K3NpSb2Se6 (C2/m)
functional: r²SCAN+rVV10 shifted to the HSE06 gap
n(589 nm, E ⊥ ab): 2.77
refractive index for 589 nm light polarised parallel to the b-axis: 3.20
a-axis refractive index at 589 nm: 3.20

rhombohedral K₃AuS₂ (R3̄c, rhombohedral)
functional: r²SCAN+rVV10 shifted to the HSE06 gap
ordinary refractive index at 589 nm: 1.86
refractive index for 589 nm light polarised parallel to the c-axis: 2.23

orthorhombic CsTl₂Sn₂Cl₇ (Imm2, orthorhombic)
functional: r²SCAN+rVV10 shifted to the HSE06 gap
a-axis refractive index at 589 nm: 2.32
refractive index for 589 nm light polarised parallel to the b-axis: 2.18
refractive index for 589 nm light polarised parallel to the c-axis: 2.12

monoclinic Pb₄O₂SCl₂ (C2/m, monoclinic)
functional: r²SCAN+rVV10 shifted to the HSE06 gap
n (λ = 589 nm, E at 44° to a): 2.51
refractive index for 589 nm light polarised parallel to the b-axis: 2.70
refractive index at 24° from [001] at a wavelength of 589 nm: 2.77

monoclinic K₂Sc₂SnSe₆ (C2/m, monoclinic)
functional: r²SCAN+rVV10 shifted to the HSE06 gap
n(589 nm, E ⊥ ab): 2.49
refractive index for 589 nm light polarised parallel to the b-axis: 3.05
a-axis refractive index at 589 nm: 3.14

C18H24N4O8S2 (P-1)
functional: r²SCAN+rVV10 shifted to the HSE06 gap
refractive index at 41° from [001] at a wavelength of 589 nm: 1.54
refractive index at 589 nm for light polarized at 39° to b: 1.84
n (λ = 589 nm, E at 34° to a): 1.91

orthorhombic Ba₂BiScTi₂O₉ (Cmmm, orthorhombic)
functional: r²SCAN shifted to the HSE06 gap + SOC
a-axis refractive index at 589 nm: 2.55
refractive index for 589 nm light polarised parallel to the b-axis: 2.58
refractive index for 589 nm light polarised parallel to the c-axis: 2.56

rhombohedral TbHI₂ (R3m, rhombohedral)
functional: r²SCAN+rVV10 shifted to the HSE06 gap
ordinary refractive index at 589 nm: 2.45
refractive index for 589 nm light polarised parallel to the c-axis: 2.41

rhombohedral NaPbIn₂Br₆ (R3, rhombohedral)
functional: r²SCAN+rVV10 shifted to the HSE06 gap
ordinary refractive index at 589 nm: 2.06
refractive index for 589 nm light polarised parallel to the c-axis: 1.94

monoclinic GdS₂ (P2₁/c, monoclinic)
functional: r²SCAN shifted to the HSE06 gap
a-axis refractive index at 589 nm: 2.89
refractive index for 589 nm light polarised parallel to the b-axis: 3.25
refractive index for 589 nm light polarised parallel to the c-axis: 3.66

trigonal SrInGaF₆ (P312, trigonal)
functional: r²SCAN shifted to the HSE06 gap
ordinary refractive index at 589 nm: 1.61
refractive index for 589 nm light polarised parallel to the c-axis: 1.59

orthorhombic LaInSe₂ (Amm2, orthorhombic)
functional: r²SCAN+rVV10 shifted to the HSE06 gap
a-axis refractive index at 589 nm: 3.77
refractive index for 589 nm light polarised parallel to the b-axis: 4.42
refractive index for 589 nm light polarised parallel to the c-axis: 4.42

AmBrCl2 (Pm)
functional: r²SCAN+rVV10 shifted to the HSE06 gap
n (λ = 589 nm, E at 30° to a): 2.17
refractive index at 59° from [001] at a wavelength of 589 nm: 2.25
refractive index for 589 nm light polarised parallel to the b-axis: 2.54

triclinic Co(N₂H₅)₂(SO₄)₂ (P1̄, triclinic)
functional: r²SCAN+U+rVV10 shifted to the HSE06 gap
refractive index at 27° from [001] at a wavelength of 589 nm: 1.63
refractive index at 589 nm for light polarized at 46° to b: 1.64
n (λ = 589 nm, E at 35° to a): 1.65

orthorhombic Bi₂Se₃
functional: r²SCAN shifted to the HSE06 gap + SOC
a-axis refractive index at 589 nm: 4.72
refractive index for 589 nm light polarised parallel to the b-axis: 4.95
refractive index for 589 nm light polarised parallel to the c-axis: 5.04

CeAc2NiO6 (C2/m)
functional: r²SCAN+U shifted to the HSE06 gap
refractive index for 589 nm light polarised parallel to the b-axis: 2.12
n (λ = 589 nm, E at 7° to a): 2.14
589 nm index of refraction with vibration direction nearly normal to (001): 2.18

TlHSeO3 (P-1)
functional: r²SCAN shifted to the HSE06 gap
refractive index at 13° from [001] at a wavelength of 589 nm: 1.98
n (λ = 589 nm, E at 39° to a): 2.00
refractive index at 589 nm for light polarized at 31° to b: 2.08

monoclinic Na₃Ce₂ScSe₆ (C2/m, monoclinic)
functional: r²SCAN+rVV10 shifted to the HSE06 gap
n(589 nm, E ⊥ ab): 2.17
refractive index for 589 nm light polarised parallel to the b-axis: 2.31
a-axis refractive index at 589 nm: 2.31

monoclinic FeSbSe (P2₁/c, monoclinic)
functional: r²SCAN shifted to the HSE06 gap
589 nm index of refraction with vibration direction nearly normal to (001): 5.03
refractive index for 589 nm light polarised parallel to the b-axis: 5.24
n (λ = 589 nm, E at 10° to a): 5.75

TlZnPdF6 (Imma)
functional: r²SCAN shifted to the HSE06 gap
a-axis refractive index at 589 nm: 1.78
refractive index for 589 nm light polarised parallel to the b-axis: 2.09
refractive index for 589 nm light polarised parallel to the c-axis: 1.76

orthorhombic CaNiUS₃ (Cmcm, orthorhombic)
functional: r²SCAN shifted to the HSE06 gap
a-axis refractive index at 589 nm: 2.82
refractive index for 589 nm light polarised parallel to the b-axis: 3.05
refractive index for 589 nm light polarised parallel to the c-axis: 3.42

orthorhombic Ba₂CeCdS₅ (Cmc2₁, orthorhombic)
functional: r²SCAN+rVV10 shifted to the HSE06 gap
a-axis refractive index at 589 nm: 2.69
refractive index for 589 nm light polarised parallel to the b-axis: 2.70
refractive index for 589 nm light polarised parallel to the c-axis: 2.51

orthorhombic BaSrGe (Pnma, orthorhombic)
functional: r²SCAN shifted to the HSE06 gap
a-axis refractive index at 589 nm: 3.56
refractive index for 589 nm light polarised parallel to the b-axis: 3.46
refractive index for 589 nm light polarised parallel to the c-axis: 4.32

MgCdS2 (I41/amd)
functional: r²SCAN shifted to the HSE06 gap
ordinary refractive index at 589 nm: 2.62
refractive index for 589 nm light polarised parallel to the c-axis: 2.54